## orthorhombic K2PdClF3 (Amm2)
r²SCAN+rVV10 results
volume of the conventional unit cell (Z = 2): 266.4 Å³

## langbeinite-type K2Ni2(SO4)3
r²SCAN+U results
volume of the unit cell (76 atoms): 956.8 Å³

## trigonal SnSiGe2 (P31m)
DFT-PBEsol results
cell volume V: 298.3 Å³
number of formula units Z: 3

## monoclinic Ca2Ir2GaGe3 (Cm)
DFT-r2SCAN results
cell volume V (16 atoms): 302.6 Å³

## tetragonal CaAtF (P4/nmm)
r²SCAN+rVV10 results
volume of the unit cell: 151.9 Å³
number of formula units Z: 2
volume per atom: 25.31 Å³

## GaVC2 (P3m1)
DFT-PBE results
unit cell volume: 146.7 Å³
number of atoms in the cell: 12

## ZnV2O4 (Fd-3m)
DFT-r2SCAN results
unit-cell volume: 583.5 Å³
number of atoms in the cell: 56
volume per atom: 10.42 Å³

## orthorhombic SrCa2V2O7 (Cmcm)
PBE+U results
unit cell volume (48 atoms): 592.3 Å³

## HgMgZn2Te4 (Pm)
WC results
volume of the conventional unit cell (8 atoms): 254.1 Å³

## monoclinic Ga2ScBN4 (Pm)
DFT-PBEsol results
unit-cell volume: 84.81 Å³
number of formula units Z: 1
volume per atom: 10.60 Å³

## Ba2PTaO6 (P4/mmm)
DFT-PBE results
volume of the conventional unit cell (Z = 1): 140.3 Å³

## monoclinic Pb2Ge2SeSTe2 (Pm)
DFT-HSE06 results
remark: doubtful: the cells may differ in a second way, such as a distortion that only some of them made, so their differences needn't come from the stated change
unit cell volume (8 atoms): 230.5 Å³